Calculated properties

## AuP2O6 (Pbam)
r2SCAN results
magnetic moment per formula unit: 0.00 μB

## BaPdSn3 (I4mm)
PBE results
net magnetic moment per f.u.: 0.00 μ_B

## rhombohedral LuIrF6 (R-3)
PBE results
magnetic moment per formula unit: 0.00 μB

## monoclinic Ni3Sb2O8 (Cm)
r²SCAN+U results
magnetic moment: 0.00 μB per formula unit